Simulation summary

r²SCAN run on CaMg2Pt in Cmcm finished: N_3d(E_F) of Ca in states/(eV·Ca atom) = 0.57, N_5d(E_F) of Pt in states/(eV·Pt atom) = 0.15
r²SCAN run on Ag4TeS5 in I4/m finished: phonon cut-off frequency ν_max = 256 cm-1, average phonon wavenumber = 134 cm-1, Debye temp. (from avg. phonon frequency) = 257 K, largest phonon band gap = 0 cm-1, zero-point energy (ZPE) = 24.9 meV atom⁻¹, isochoric specific heat capacity (298 K) = 0.332 kJ/(kg K)